Ni5PtZn6 [Cmmm] / r²SCAN / E_above_hull 9 meV/atom / energy of cohesion 3.46 eV/atom / DOS at EF 0.26 per eV per atom / band-structure Sommerfeld coefficient γ_band 7.4 mJ/(mol K²) / density ρ 10.12 g/cm^3 / formation energy per atom including spin-orbit coupling -0.307 eV/atom